Computed values

Crystal; Symmetry; Case; Theory; Result
Fr2O2; No. 71; -; HSE06; "calculated Eg (direct) 2.54 eV; calculated Eg^SOC 2.54 eV; calculated direct band gap with SOC 2.54 eV"
Al0.5625Ga0.4375N/In0.1875Al0.8125N on GaN(10−10); -; -; HSE06 with spin–orbit coupling; "conduction band offset of the second layer with respect to the first layer -0.347 eV; calculated band gap Eg of the first layer 4.117 eV"
C10H10F6ClN2P; No. 12; +3% shear deformation between [100] and [010]; r2SCAN+D3(BJ); "E_strain 0.044 meV per atom; shearing stress 0.041 GPa"
CoBa2F6; No. 64; T/K = 300; r2SCAN+U; "a-axis lattice thermal conductivity 2.5 W/(m K); lattice thermal conductivity along the b axis 2.6 W/(m K); c-axis lattice thermal conductivity 2.5 W/(m K)"
A-type Ho2O3; -; -; r²SCAN; "me* in the ab plane 0.75 mₑ; electron mass parallel to the c-axis 1.0 mₑ"
ordered Rb0.25K0.5Na0.25Br; No. 10; (001) plane strained biaxially by +1.5%; PBEsol; "lowest optical-branch frequency at the BZ center (negative for an imaginary mode) 37.06 cm⁻¹; mean electronic dielectric constant ε∞ 2.667; static refractive index n(0) averaged over directions 1.633"
AgNi9Fe2; No. 123; -; r2SCAN with spin–orbit coupling; spin magnetisation 1.06 T
RuSr2O4; No. 142; -; HSE06; calculated Eg (direct) 1.11 eV